DFT results

Crystal; Space group; System; Functional; Remark; Result
diamond cubic Si; Fd-3m; S on Si's site next to interstitial C; HSE06 hybrid DFT; "S_Si–C_i(0) can rearrange into a lower defect; S_Si–C_i(0) has rearranged away from the named sites; S_Si–C_i can rearrange into a lower defect"; E_bind (S_Si[0] + C_i[0] -> (S_Si–C_i)[0], energy cost of separating the pair) 2.75 eV
MnPd; No. 123; under 3 GPa; OFR2; not the ground state; net spin moment 2.2 μB/atom
MnPd2Pb; No. 225; -; DFT-LDA; -; formation energy from the elements 0.0 eV atom⁻¹
CsYSn4S10; P-1; scheme: MBD-FI, parts: layers; HSE06+TS (on r²SCAN+rVV10's structures, with its gain from restacking); -; interlayer binding energy at the HSE06+TS level 20.4 meV/Å²
PtSi3As2; No. 1; H interstitial; r²SCAN with HSE06 band edges; -; "donor level (+/0) above Ev 0.75 eV; donor level (+/0) below Ec 0.01 eV"
Al2Si4O10(O2); No. 2; (001) slab; r²SCAN+rVV10; -; surface IP 7.5 eV
MoFeIr2; No. 123; -; DFT (PBEsol); -; "elastic stiffness constant C13 239.2 GPa; elastic stiffness constant C33 554.3 GPa; elastic stiffness constant C44 250.4 GPa; Hill-averaged Poisson ratio 0.245; longitudinal wave velocity of the polycrystalline aggregate 6.136 km s⁻¹; polycrystalline shear wave velocity 3.567 km s⁻¹"
Rb2ZrF6; P-3m1; -; r2SCAN meta-GGA; -; "mh* (ab plane) 20 m0; mh* (∥ c) 8.9 m0"